Computed values

Formula	Space group	Case	Theory	Remark	Result
monoclinic gallium sesquioxide	-	pair made of substitutional Fe on the Ga site and substitutional C on the O site	HSE	another spin is within 0.1 eV	net spin moment at charge -2 5 Bohr magnetons
beta-trisilicon tetranitride	-	pair made of an O interstitial defect and the Si vacancy	HSE	v_Si–O_i can rearrange into a lower defect	net spin moment at charge +3 1 Bohr magnetons; net spin moment at charge -3 1 Bohr magnetons
ZB gallium monoarsenide	-	pair made of substitutional Se on the As site and substitutional In on the Ga site	HSE	-	net spin moment at charge +1 0 Bohr magnetons
monoclinic zirconium(IV) oxide	-	pair made of substitutional Sr on the Zr site and substitutional Mg on the Zr site	HSE	the host may rearrange around Mg_Zr–Sr_Zr(0)	net spin moment at charge 0 0 Bohr magnetons
zinc-blende ZnSe	-	pair made of the Se vacancy and substitutional Li on the Zn site	HSE	-	net spin moment at charge +1 0 Bohr magnetons; net spin moment at charge -1 0 Bohr magnetons
polar orthorhombic hafnium(IV) oxide	No. 29	pair made of substitutional Y on the Hf site and substitutional Y on the Hf site	HSE	-	net spin moment at charge 0 0 Bohr magnetons; net spin moment at charge -2 0 Bohr magnetons
low quartz (silicon(IV) oxide)	-	pair made of the O vacancy and substitutional C on the O site	HSE	C_O–v_O(+2) has rearranged away from the named sites; the host may rearrange around C_O–v_O(+2); a lower state of C_O–v_O(+2) may be missing; C_O–v_O(+2) may not be converged	net spin moment at charge +2 0 Bohr magnetons
2H-tungsten(IV) selenide	-	pair made of a H interstitial defect and substitutional O on the Se site	HSE	-	net spin moment at charge +1 0 Bohr magnetons; net spin moment at charge 0 1 Bohr magnetons; net spin moment at charge -1 0 Bohr magnetons
bixbyite scandium sesquioxide	-	substitutional N on the O site	HSE	-	net spin moment at charge +4 1 Bohr magnetons; net spin moment at charge +2 1 Bohr magnetons; net spin moment at charge 0 1 Bohr magnetons; net spin moment at charge -1 0 Bohr magnetons
hafnium zirconate	No. 7	pair made of substitutional Ga on the Hf site and substitutional C on the O site, ordered alloy phase	HSE	-	net spin moment at charge +3 0 Bohr magnetons; net spin moment at charge +1 0 Bohr magnetons; net spin moment at charge -3 0 Bohr magnetons
sapphire (aluminum(III) oxide)	-	pair made of substitutional Zr on the Al site and substitutional Ga on the Al site	HSE	-	net spin moment at charge +1 0 Bohr magnetons; net spin moment at charge -1 0 Bohr magnetons
wurtzite gallium mononitride	-	pair made of a F interstitial defect and substitutional As on the N site	HSE	the host may rearrange around As_N–F_i(+1); As_N–F_i can rearrange into a lower defect	net spin moment at charge +1 0 Bohr magnetons
zinc-blende SiGe	-	pair made of substitutional P on the Si site and substitutional P on the Si site, ordered alloy phase	HSE	P_Si–P_Si can rearrange into a lower defect	net spin moment at charge +1 1 Bohr magnetons
Si2N2O	Cmc21	Si vacancy	HSE	v_Si(-3) may not be converged; v_Si can rearrange into a lower defect	net spin moment at charge -3 1 Bohr magnetons
bixbyite diindium trioxide	-	pair made of substitutional Zn on the In site and substitutional Si on the In site	HSE	the host may rearrange around Si_In–Zn_In(+2)	net spin moment at charge +2 2 Bohr magnetons
diamond cubic Si	Fd-3m	N on Si's site next to Sn on Si's site	HSE	-	net spin moment at charge +1 0 Bohr magnetons; net spin moment at charge 0 1 Bohr magnetons; net spin moment at charge -1 0 Bohr magnetons
4H-carborundum	-	pair made of substitutional vanadium on the Si site and a Si antisite on the C site	HSE	-	net spin moment at charge +3 0 Bohr magnetons; net spin moment at charge +2 1 Bohr magnetons; net spin moment at charge +1 0 Bohr magnetons; net spin moment at charge 0 1 Bohr magnetons; net spin moment at charge -1 2 Bohr magnetons
hexagonal lanthanum sesquioxide	-	pair made of substitutional Sr on the La site and substitutional F on the O site	HSE	-	net spin moment at charge +1 1 Bohr magnetons; net spin moment at charge 0 0 Bohr magnetons; net spin moment at charge -2 0 Bohr magnetons
wurtzite aluminium nitride	No. 186	pair made of substitutional Ge on the Al site and substitutional Ge on the Al site	HSE	-	net spin moment at charge +2 0 Bohr magnetons; net spin moment at charge 0 0 Bohr magnetons
CaF2	Fm-3m	Na on Ca's site next to a vacancy of Ca	HSE	Na_Ca–v_Ca(-3) may not be converged	net spin moment at charge -3 0 Bohr magnetons